Computed values

Within DFT (r2SCAN), La2Au3Al4Sn in P-4m2 is found to have an orbital-resolved DOS at EF for La 5d (eV⁻¹ per La atom) of 0.62, an orbital-resolved DOS at EF for La 4f (eV⁻¹ per La atom) of 0.079, an orbital-resolved DOS at EF for Au 5d (eV⁻¹ per Au atom) of 0.071, an orbital-resolved DOS at EF for Al 3p (eV⁻¹ per Al atom) of 0.27, an orbital-resolved DOS at EF for Sn 5s (eV⁻¹ per Sn atom) of 0.030 and an orbital-resolved DOS at EF for Sn 5p (eV⁻¹ per Sn atom) of 0.18.